Calculated properties

compound; symmetry; theory; resistivity times mean free path, ρλ (in the basal plane) [10⁻¹⁶ Ω m²]; resistivity times mean free path, ρλ (along c) [10⁻¹⁶ Ω m²]
hexagonal LaPtAs; #187; r²SCAN; 40.02; 33.40